According to r2SCAN+rVV10, Fm-3m NbC(100) on Fm-3m Cu(100) has a work of separation of 2.35 J/m², a shortest distance across of 1.99 Å and a contact potential of -0.997 eV.
According to DFT (r2SCAN), Co4Pt5 (I4/mmm) has a states at the Fermi level per eV per atom of its element (Co 3d) of 0.83 and a states at the Fermi level per eV per atom of its element (Pt 5d) of 0.47.
At the DFT (r2SCAN) level, rhombohedral AlCuO6Si2 (No. 155) shows a lowest optical phonon at the zone centre (negative if imaginary) of -323.3 cm⁻¹.
According to DFT (r2SCAN), tetragonal RhSc4Zr (No. 123) has a density of 4.689 g/cm³, a mean distance to the nearest neighbour of 2.975 Å, a lattice constant a of 3.257 Å, a lattice constant c of 12.48 Å and a mean distance from the Sc site to its first shell of neighbours of 3.208 Å.